Simulation summary

Si₃Ge (112) [diamond structure (110)] on AlInP₂ (112) [zincblende (110)] by r2SCAN+rVV10 => work of separation 2.41 J/m², shortest distance across 2.29 Å, interface dipole 0.32 eV
P6/mmm YCu5(10-10) on Amm2 BaTiO3(100) by r2SCAN+rVV10 (remark: this method failed a lab check: work of separation) => work of separation 2.54 J/m²
Ni₂Si (001) on Cu (100), lattice match 4 by r2SCAN+rVV10 => work of separation 3.52 J/m², shortest distance across 2.35 Å, contact potential 0.0268 eV
Sr (111) on an YSi (111) substrate by r2SCAN+rVV10 => work of separation 1.21 J/m², work of adhesion (at most twice the metal's surface energy) 0.86 J/m², contact angle 0 degrees, spacing 2.54 Å